Simulation summary

## CaVB4 in P6/mmm, no. 191
r²SCAN results
N_3d(E_F) of Ca in states/(eV·Ca atom): 0.70
N_3d(E_F) of V in states/(eV·V atom): 1.03
N_2p(E_F) of B in states/(eV·B atom): 0.12

## Rh5Ir6Cu in Immm
r²SCAN results
N_4d(E_F) of Rh in states/(eV·Rh atom): 1.28
N_5d(E_F) of Ir in states/(eV·Ir atom): 1.11
N_3d(E_F) of Cu in states/(eV·Cu atom): 0.47

## PdSnSe4 in P2/m, no. 10
r2SCAN+rVV10 results
N_4d(E_F) of Pd in states/(eV·Pd atom): 0.13
N_5s(E_F) of Sn in states/(eV·Sn atom): 0.012
N_5p(E_F) of Sn in states/(eV·Sn atom): 0.018
N_4p(E_F) of Se in states/(eV·Se atom): 0.10

## SmCu4Al8 in I4/mmm, no. 139
r²SCAN results
N_5d(E_F) of Sm in states/(eV·Sm atom): 0.58
N_3d(E_F) of Cu in states/(eV·Cu atom): 0.064
N_3p(E_F) of Al in states/(eV·Al atom): 0.17

## La6FeSn2 in Fm-3m, no. 225
r²SCAN results
N_5d(E_F) of La in states/(eV·La atom): 0.74
N_4f(E_F) of La in states/(eV·La atom): 0.080
N_3d(E_F) of Fe in states/(eV·Fe atom): 0.20
N_5s(E_F) of Sn in states/(eV·Sn atom): 0.002
N_5p(E_F) of Sn in states/(eV·Sn atom): 0.11

## YSc2AlN in P4/mmm, no. 123
r²SCAN results
N_4d(E_F) of Y in states/(eV·Y atom): 0.59
N_3d(E_F) of Sc in states/(eV·Sc atom): 0.80
N_3p(E_F) of Al in states/(eV·Al atom): 0.015
N_2p(E_F) of N in states/(eV·N atom): 0.022

## Ba6In2NF in Fm-3m
r2SCAN+rVV10 results
N_5d(E_F) of Ba in states/(eV·Ba atom): 0.50
N_5s(E_F) of In in states/(eV·In atom): 0.019
N_5p(E_F) of In in states/(eV·In atom): 1.24
N_2p(E_F) of N in states/(eV·N atom): 0.018
N_2p(E_F) of F in states/(eV·F atom): 0.002

## YNi8Si3 in C2/c, no. 15
r²SCAN results
N_4d(E_F) of Y in states/(eV·Y atom): 0.46
N_3d(E_F) of Ni in states/(eV·Ni atom): 0.73
N_3p(E_F) of Si in states/(eV·Si atom): 0.37

## Y3Sc4Ir4 in Immm
r²SCAN results
N_4d(E_F) of Y in states/(eV·Y atom): 0.57
N_3d(E_F) of Sc in states/(eV·Sc atom): 0.60
N_5d(E_F) of Ir in states/(eV·Ir atom): 0.16

## Cu4Zn3 in R-3, no. 148
r²SCAN results
N_3d(E_F) of Cu in states/(eV·Cu atom): 0.078
N_3d(E_F) of Zn in states/(eV·Zn atom): 0.007

## YW3B4 in Pmm2, no. 25
r²SCAN results
N_4d(E_F) of Y in states/(eV·Y atom): 0.39
N_5d(E_F) of W in states/(eV·W atom): 0.50
N_2p(E_F) of B in states/(eV·B atom): 0.11

## PdPt6Cu in P4/mmm
r²SCAN results
N_4d(E_F) of Pd in states/(eV·Pd atom): 1.01
N_5d(E_F) of Pt in states/(eV·Pt atom): 1.04
N_3d(E_F) of Cu in states/(eV·Cu atom): 0.23

## Ba2ScIrO6 in Fm-3m, no. 225
r²SCAN results
N_5d(E_F) of Ba in states/(eV·Ba atom): 0.050
N_3d(E_F) of Sc in states/(eV·Sc atom): 0.096
N_5d(E_F) of Ir in states/(eV·Ir atom): 1.48
N_2p(E_F) of O in states/(eV·O atom): 0.18

## V3ZnC in Cmcm, no. 63
r²SCAN results
N_3d(E_F) of V in states/(eV·V atom): 0.96
N_3d(E_F) of Zn in states/(eV·Zn atom): 0.024
N_2p(E_F) of C in states/(eV·C atom): 0.036

## gamma2-AuZn3
r²SCAN results
N_5d(E_F) of Au in states/(eV·Au atom): 0.046
N_3d(E_F) of Zn in states/(eV·Zn atom): 0.005

## Y3CS2 in C2/m, no. 12
r²SCAN results
N_4d(E_F) of Y in states/(eV·Y atom): 0.43
N_2p(E_F) of C in states/(eV·C atom): 0.082
N_3p(E_F) of S in states/(eV·S atom): 0.051

## P2H4I3 in C2/c, no. 15
r2SCAN+rVV10 results
N_3p(E_F) of P in states/(eV·P atom): 0.045
N_1s(E_F) of H in states/(eV·H atom): 0.00
N_5p(E_F) of I in states/(eV·I atom): 0.059

## Hf3CoGa3Ge2 in P-62m
r²SCAN results
N_5d(E_F) of Hf in states/(eV·Hf atom): 0.76
N_3d(E_F) of Co in states/(eV·Co atom): 0.45
N_4s(E_F) of Ga in states/(eV·Ga atom): 0.019
N_4p(E_F) of Ga in states/(eV·Ga atom): 0.12
N_4s(E_F) of Ge in states/(eV·Ge atom): 0.013
N_4p(E_F) of Ge in states/(eV·Ge atom): 0.066

## YMgPd4In2 in R-3m
r²SCAN results
N_4d(E_F) of Y in states/(eV·Y atom): 0.42
N_4d(E_F) of Pd in states/(eV·Pd atom): 0.17
N_5s(E_F) of In in states/(eV·In atom): 0.060
N_5p(E_F) of In in states/(eV·In atom): 0.44

## CaMgNi2In4 in Amm2, no. 38
r²SCAN results
N_3d(E_F) of Ca in states/(eV·Ca atom): 0.28
N_3d(E_F) of Ni in states/(eV·Ni atom): 0.45
N_5s(E_F) of In in states/(eV·In atom): 0.045
N_5p(E_F) of In in states/(eV·In atom): 0.37

## BaZr2Bi2 in I4/mmm, no. 139
r2SCAN+rVV10 results
N_5d(E_F) of Ba in states/(eV·Ba atom): 0.23
N_4d(E_F) of Zr in states/(eV·Zr atom): 1.13
N_6s(E_F) of Bi in states/(eV·Bi atom): 0.013
N_6p(E_F) of Bi in states/(eV·Bi atom): 0.094

## Sr8Pd5Au in I-4, no. 82
r²SCAN results
N_4d(E_F) of Sr in states/(eV·Sr atom): 0.42
N_4d(E_F) of Pd in states/(eV·Pd atom): 0.052
N_5d(E_F) of Au in states/(eV·Au atom): 0.022

## Sc2W4Zn3C3 in C2/c
r²SCAN results
N_3d(E_F) of Sc in states/(eV·Sc atom): 0.64
N_5d(E_F) of W in states/(eV·W atom): 0.69
N_3d(E_F) of Zn in states/(eV·Zn atom): 0.017
N_2p(E_F) of C in states/(eV·C atom): 0.10

## Zr2Zn2In in P4/mbm, no. 127
r²SCAN results
N_4d(E_F) of Zr in states/(eV·Zr atom): 0.80
N_3d(E_F) of Zn in states/(eV·Zn atom): 0.015
N_5s(E_F) of In in states/(eV·In atom): 0.012
N_5p(E_F) of In in states/(eV·In atom): 0.086